First-principles data

HSE06 predicts that the N(S)–V(Mo) complex in molybdenite (MoS2) in P63/mmc, No. 194 (remark: the host may rearrange around N_S–v_Mo(-3); N_S–v_Mo(-3) may not be converged; N_S–v_Mo can rearrange into a lower defect; shallow levels aren't counted) has a minimum stable charge of -3 e.
HSE06 predicts that a H(i) center in alpha-quartz GeO2 (remark: the host may rearrange around H_i(-1); shallow levels aren't counted) has a minimum stable charge of -1 e.
HSE06 predicts that the As(Si)–B(Si) complex in alpha-quartz SiO2 (remark: the host may rearrange around As_Si–B_Si(-2); shallow levels aren't counted) has a minimum stable charge of -2 e.
HSE06 gives Al on Zr's site next to Ti on Hf's site in HfZrO4 in Pc (an ordered alloy) (remark: shallow levels aren't counted) a minimum stable charge of -3 e.
HSE06 predicts that Al on Hf's site next to Ba on Hf's site in monoclinic HfO2 in P21/c (remark: shallow levels aren't counted) has a minimum stable charge of -3 e.
HSE06 gives the Al(C)–C(i) complex in diamond (C) (remark: the host may rearrange around Al_C–C_i(-3); shallow levels aren't counted) a minimum stable charge of -3 e.
HSE06 predicts that the Mg(B)–N(B) complex in h-BN (remark: Mg_B–N_B(-2) has rearranged away from the named sites; some electrons of Mg_B–N_B(-2) may be the host's own; the host may rearrange around Mg_B–N_B(-2); shallow levels aren't counted) has a minimum stable charge of -2 e.
HSE06 predicts that the Cl(O)–F(O) complex in alpha-Al2O3 (remark: shallow levels aren't counted) has a minimum stable charge of -2 e.
HSE06 predicts that a V(Sn) center in rutile SnO2 (remark: v_Sn(-4) may not be converged; v_Sn can rearrange into a lower defect; shallow levels aren't counted) has a minimum stable charge of -4 e.